Crystal  Symmetry  Method  Remark  Result
Au4Cu2Y  I4/mmm, tetragonal  r2SCAN  -  unit cell volume (Z = 2) 246.0 Å³; volume per atom 17.57 Å³
anatase titanium dioxide  I4_1/amd, tetragonal  r2SCAN  -  unit cell volume (Z = 4) 137.5 Å³; volume per atom 11.46 Å³
tellurium tetrachloride  C2/c, monoclinic  PBEsol  -  unit cell volume (Z = 16) 2660 Å³
HfSi3C2Ge2  P3m1, trigonal  rev-vdW-DF2  -  unit cell volume 123.7 Å³; number of atoms in the cell 8
CaLi4O  I4/mmm, tetragonal  r2SCAN  -  unit cell volume (Z = 6) 667.1 Å³
Pt2GeSi  Pmc2_1, orthorhombic  r2SCAN  -  unit cell volume 126.3 Å³; number of formula units Z 2; volume per atom 15.78 Å³
silica  I4_1/amd, tetragonal  r2SCAN  -  unit cell volume (Z = 4) 102.5 Å³; volume per atom 8.538 Å³
antimony arsenide  C2, monoclinic  MACE-MPA-0 (machine-learned potential)  doubtful: it relaxed to a cell whose proportions differ from the given one's by over 8%  unit cell volume 444.7 Å³; number of formula units Z 8; volume per atom 27.79 Å³
LiAlFe4Se8  F-43m  PBEsol  -  unit cell volume (Z = 4) 1020 Å³
Pb5TlMg13  P3m1, trigonal  PBEsol  -  unit cell volume 490.0 Å³; number of formula units Z 1
Ga12PtY4  Im-3m, cubic  PBE  -  unit cell volume (Z = 2) 647.0 Å³; volume per atom 19.03 Å³
Y3Ir  Pnma  PET-OMat-S (machine-learned potential)  -  unit cell volume (16 atoms) 432.7 Å³
ferric selenite  P6_3/m, hexagonal  r2SCAN0  -  unit cell volume 395.4 Å³; number of atoms in the cell 28; volume per atom 14.12 Å³
Sn2Ba  Fd-3m, cubic  r2SCAN  -  unit cell volume 769.4 Å³; number of atoms in the cell 24; volume per atom 32.06 Å³
Ga2Li2S3Te  C2, monoclinic  HSE06  -  unit cell volume (16 atoms) 354.7 Å³
La2ZrO5  Pnma  r2SCAN  -  unit cell volume (32 atoms) 430.4 Å³
A15 Nb3Ga  Pm-3n  PBE  -  unit cell volume (Z = 2) 139.0 Å³
thallium(I) orthovanadate  Imm2, orthorhombic  r2SCAN  -  unit cell volume (16 atoms) 313.5 Å³
rhenium sulfide selenide  F-43m, cubic  r2SCAN  -  unit cell volume (Z = 16) 911.5 Å³
ZrSiSb  I4/mmm, tetragonal  r2SCAN  -  unit cell volume 244.7 Å³; number of formula units Z 4
PtZrSi  Pnma, orthorhombic  PET-OMAD-S (machine-learned potential)  -  unit cell volume (12 atoms) 192.6 Å³
MnEuSb2  I4/mmm, tetragonal  PBE  not the ground state  unit cell volume 410.9 Å³; number of formula units Z 4
lithium gallate  Fd-3m, cubic  PBEsol  -  unit cell volume (Z = 16) 562.2 Å³
W2Nb3Si3  P6_3/mcm, hexagonal  PBE  -  unit cell volume (16 atoms) 250.6 Å³; volume per atom 15.66 Å³
SnV2  I4/mmm, tetragonal  AM05  -  unit cell volume 92.04 Å³; number of formula units Z 2
AlBNP  R3m  PET-MAD-S 1.6+D3(BJ) (machine-learned potential)  -  unit cell volume (hexagonal axes, 12 atoms) 135.9 Å³; volume per atom 11.32 Å³
silver tetrachloroaluminate  C2/m, monoclinic  PET-OMat-S+D3(BJ) (machine-learned potential)  -  unit cell volume (Z = 2) 269.4 Å³
Hg5MgSe4Te2  P31m, trigonal  AM05  -  unit cell volume (12 atoms) 360.6 Å³; volume per atom 30.05 Å³
TlZr3  Pm-3m, cubic  r2SCAN  -  unit cell volume 89.48 Å³; number of formula units Z 1; volume per atom 22.37 Å³
FeGa3N4  P-43m, cubic  MACE-MPA-0 (machine-learned potential)  not the ground state  unit cell volume 94.51 Å³; number of formula units Z 1
Fe2Cu2AsSb  P4mm, tetragonal  PBE  -  unit cell volume 90.72 Å³; number of formula units Z 1
TiLi2NaF8  P2/m, monoclinic  r2SCAN  -  unit cell volume (12 atoms) 139.2 Å³